Calculated properties

[band alignment in G0W0 (on r²SCAN's bands)] mercury indium oxide HgIn₂O₄ (#227), (100) face: G0W0 ionization potential of the most stable surface = 7.25 eV, surface electron affinity χ at the G_0W_0 level = 5.51 eV